Gd₇Cu₁₆ZnO₃₂ in P1 by r2SCAN+U (remark: the magnetic order is undecided) -> energy advantage of parallel spin alignment over the best alternative arrangement -4 meV per magnetic atom